Calculated properties

## HfSTe (R3̄m)
rev-vdW-DF2 results
remark: doubtful: it includes the strain energy of another functional's geometry
formation energy from the elements: -1.25 eV/atom

## CsRbSrSe₂O₈ (R3m)
r2SCAN results
formation energy from the elements: -1.69 eV/atom

## Cs₂Ca₂BiAs (P4mm)
r2SCAN+rVV10 results
formation energy from the elements: -0.99 eV/atom

## C₈H₁₈Br₄Si₂ (P1̄)
r2SCAN+rVV10 results
formation energy from the elements: -0.30 eV/atom

## Cs₅BiMo₄O₁₆ (C2/c)
r2SCAN results
formation energy from the elements: -2.19 eV/atom

## L10 NiPd (P4/mmm)
PET-OMat-S (machine-learned potential) results
formation energy from the elements: 0.02 eV/atom

## Ca₆Te₅ (C2/m)
r2SCAN+rVV10 results
formation energy from the elements: -1.68 eV/atom

## alpha-Eu₂GeS₄
r2SCAN results
formation energy from the elements: -1.59 eV/atom

## Pt₂Bi (C2/m)
r2SCAN results
formation energy from the elements: -0.12 eV/atom

## La₅AuTe₄ (I4/m)
r2SCAN+rVV10 results
formation energy from the elements: -1.64 eV/atom

## HgBeS₂ (Cm)
PET-OMat-S (machine-learned potential) results
formation energy from the elements: -0.53 eV/atom

## Pb₄CdSe₂Te₃ (R3m)
r2SCAN results
formation energy from the elements: -0.55 eV/atom

## Heusler LuPd₂Sn
SevenNet-l3i5 (machine-learned potential) results
formation energy from the elements: -0.90 eV/atom

## ZnSb₄Te₇ (P3̄m1)
PET-OMat-S (machine-learned potential) results
remark: doubtful: it includes the strain energy of another functional's geometry
formation energy from the elements: -0.14 eV/atom

## La₆NiZn₅ (Immm)
r2SCAN results
formation energy from the elements: -0.30 eV/atom

## zinc orthosilicate-II
r2SCAN results
formation energy from the elements: -2.25 eV/atom
measured: Zn2SiO4 (willemite, R-3): formation enthalpy = -1644 kJ/mol (298 K)